a η-carbide Nb3Cr3C(111) slab (NM calculation) was studied in DFT (r2SCAN), where its γ_surf equals 2.80 J/m^2.
Within DFT (r2SCAN), La2ScRhPd2Sn3 (space group Amm2, No. 38) is found to have an elastic tensor component C11 of 131 GPa, an elastic tensor component C12 of 79.9 GPa, an elastic tensor component C13 of 80.5 GPa, an elastic tensor component C22 of 148 GPa, an elastic tensor component C23 of 60.5 GPa and an elastic tensor component C33 of 147 GPa.
Within DFT (r2SCAN), Ca3Cu2Zn2Si4 (space group Immm, No. 71) is found to have an ε″ (interband, 3 eV) of 15 and an ε″ (interband, 5 eV) of 7.9.
Ag3PS3 (space group C2/c, No. 15) was studied in r2SCAN shifted to the HSE06 gap, where its refractive index in the long-wavelength limit equals 2.57, its high-frequency dielectric constant equals 6.62, its refractive index n (λ = 589 nm) equals 2.77, its long-wavelength Δn equals 0.034, its birefringence Δn at 589 nm equals 0.058 and its direct absorption onset at α = 1 μm⁻¹ equals 2.86 eV.
SnSi5 (space group Imm2, No. 44) was studied in hybrid DFT (HSE06), where its calculated energy band gap equals 0.88 eV.
Within DFT (r2SCAN), glassy Ni3Nb2 (remark: a learned potential made the glass; this method failed its lab check) is found to have a total thermal conductivity (300 K) of 5.99 W/(m K), an electronic thermal conductivity at 300 K of 5.16 W/(m K) and a phononic thermal conductivity k_ph at 300 K of 0.84 W/(m K).
Nb-site Zr (site 1 of 2) in NbS3-I (substitution level 1/8) was studied in rVV10, where its substitutional energy equals -1.55 eV.
Within r2SCAN+rVV10, CuSn2Sb3 (space group R3m, No. 160) is found to have a bulk elastic modulus of 66 GPa.
Within r2SCAN+SOC, Zr3Ti3Sn2Pb (space group P-62m, No. 189) is found to have a mean atomic volume of 21.1 Å³ per atom.
Within r2SCAN+U, trirutile Cr2MoO6 is found to have a vibrational Helmholtz free energy at 50 K of 76 meV/atom, a vibrational Helmholtz free energy at 100 K of 76 meV/atom, a vibrational Helmholtz free energy at 200 K of 70 meV/atom, a vibrational Helmholtz free energy at 298 K of 58 meV/atom, a vibrational Helmholtz free energy at 600 K of -13 meV/atom and a vibrational Helmholtz free energy at 1000 K of -162 meV/atom.
Within DFT (PBEsol), Ni5Ir (space group P-62m) is found to have a ħω_p (majority spin) of 3.1 eV, a density of states at the Fermi energy in the majority spin channel of 0.54 per eV per atom, an EPC constant λ (majority spin) of 0.25, a transport EPC parameter in the majority spin channel of 0.27, a ħω_p (minority spin) of 2.3 eV and a density of states at the Fermi energy in the minority spin channel of 1.76 per eV per atom.
Within DFT (r2SCAN), Mg2CoH4 (space group Cmcm, No. 63) is found to have a magnetization M of 0.00 μ_B/atom.